With DFT (PBEsol), we obtain for CrB-type VB a ρ(300 K) of 9.1 micro-ohm cm. Experimentally, VB (Cmcm) has a resistivity of 35 μΩ cm (CrB type).

With DFT (PBEsol), we obtain for Al2RhRu (P4/mmm) (superlattice with a 1 + 1 repeat) a ρ(300 K) of 6.4 micro-ohm cm.